Formula & Space group & Method & Result \\
\hline
ordered GaTe$_{0.5}$S$_{0.5}$ & P$\bar{6}$m2 & PET-OMat-S+D3(BJ) (machine-learned potential) & conventional cell volume (8 atoms) 203.4 Å³ \\
PbSbO$_{2}$I & Cmcm & vdW-DF3-opt1 & conventional cell volume (20 atoms) 430.7 Å³; volume per atom 21.54 Å³ \\
BaIn2Sb & P4mm & r2SCAN+rVV10 & conventional cell volume (Z = 1) 132.7 Å³; volume per atom 33.17 Å³ \\
NbGe & P2$_{1}$3 & r²SCAN & conventional cell volume (8 atoms) 135.4 Å³ \\
NiPt$_{2}$CoSi$_{4}$ & Pm & GGA-PBEsol & conventional cell volume (8 atoms) 106.4 Å³ \\
Hf2VGe2 & P4/mbm & GGA-PBEsol & conventional cell volume (Z = 2) 168.4 Å³ \\
PdNaPS$_{4}$ & I4/mcm & MACE-MPA-0 (machine-learned potential) & conventional cell volume 687.3 Å³; number of formula units Z 4 \\
Zn5NiO6 & C2/m & GGA-PBEsol & conventional cell volume (Z = 2) 229.4 Å³ \\
LiH$_{2}$N & Cm & HSE06 & conventional cell volume (8 atoms) 65.51 Å³; volume per atom 8.188 Å³ \\
Zn$_{5}$Mn & Cmmm & r²SCAN & conventional cell volume (12 atoms) 167.4 Å³; volume per atom 13.95 Å³ \\
Cd$_{2}$B & P$\bar{3}$m1 & PET-OMat-S (machine-learned potential) & conventional cell volume (Z = 2) 100.2 Å³ \\
cubic cesium lead chloride & - & GGA-PBEsol & conventional cell volume 177.4 Å³; number of formula units Z 1 \\
NaSrN & P4/nmm & r²SCAN & conventional cell volume (Z = 2) 102.4 Å³; volume per atom 17.07 Å³ \\
BiZnI & Cmcm & rVV10 & conventional cell volume 443.6 Å³; number of formula units Z 4 \\
WSSe & P3m1 & rev-vdW-DF2 & conventional cell volume (Z = 1) 57.57 Å³ \\
SiSe2 & I-42d & GGA-PBE & conventional cell volume 330.0 Å³; number of formula units Z 4; volume per atom 27.50 Å³ \\
NaCl (sodium chloride) & - & GGA-PBEsol & conventional cell volume (8 atoms) 175.1 Å³ \\
PuTbBaO$_{6}$ & P$\bar{3}$1c & r²SCAN & conventional cell volume 318.4 Å³; number of atoms in the cell 18; volume per atom 17.69 Å³ \\
Cs4Cu2Fe4O9 & C2 & r²SCAN & conventional cell volume (Z = 2) 723.5 Å³ \\
RuZr$_{2}$Ti & I4/mmm & PET-MAD-S 1.6 (machine-learned potential) & conventional cell volume (16 atoms) 303.9 Å³ \\
MgKRbCl$_{4}$ & I4mm & optB88-vdW & conventional cell volume 396.9 Å³; number of atoms in the cell 14 \\
Hg3ZnS3Te & Pm & Stillinger-Weber (force field) & conventional cell volume (8 atoms) 206.4 Å³; volume per atom 25.80 Å³ \\
CuY$_{2}$CsTeSe$_{3}$ & Cmcm & r2SCAN+rVV10 & conventional cell volume 906.2 Å³; number of formula units Z 4 \\
LiCu$_{3}$ & Pm$\bar{3}$m & GGA-PBEsol & conventional cell volume 45.78 Å³; number of formula units Z 1; volume per atom 11.45 Å³ \\